BiSbS3 (space group Pnma); r2SCAN and r2SCAN+rVV10; static dielectric constant: 78
NbTaP2O10 (space group Amm2); PBEsol; static dielectric constant: 17
SrBiO5N (space group Cm); r2SCAN; static dielectric constant: 10
distorted antiperovskite Ca3AsN; r2SCAN; static dielectric constant: 25
Cd3BeS3Se (space group P3m1), at a pressure of 1 GPa; r2SCAN+D4; static dielectric constant: 10
ScInP2O8 (space group I-4m2); r2SCAN; static dielectric constant: 10
CrSb(PO4)2 (space group P21/m); r2SCAN+U and HSE06; static dielectric constant: 12
Rh2O3(III)-type indium(III) oxide; r2SCAN; static dielectric constant: 13